Simulation summary

- Ni3AgSn2Sb (Cm), at 4 GPa: DFT (PBEsol) cell volume per atom 16 A^3/atom
- NiPdSnZr (F-43m, #216): DFT (r2SCAN) cell volume per atom 17 A^3/atom
- AlMo10Sn (C2/m, #12): DFT (r2SCAN) cell volume per atom 16 A^3/atom
- Ga2Mo3O12 (I-42d): r2SCAN+U cell volume per atom 51 A^3/atom
- C4H10Bi (P21/c, #14): r2SCAN+rVV10 cell volume per atom 10 A^3/atom
- Mn2NRh (P-6m2, #187): DFT (PBEsol) cell volume per atom 10 A^3/atom
- Cr2AuSe4 (Fd-3m): hybrid DFT (HSE06) cell volume per atom 22 A^3/atom
- BFO (Pnma, #62): DFT (r2SCAN) cell volume per atom 11 A^3/atom